| crystal | symmetry | theory | reflectivity (450 nm) [%] | reflectivity (550 nm) [%] | reflectivity (633 nm) [%] | reflectivity (650 nm) [%] |
|---|---|---|---|---|---|---|
| LaMg2Ni2 | C2/m, No. 12 | DFT (r2SCAN) | 53 | 57 | 59 | 60 |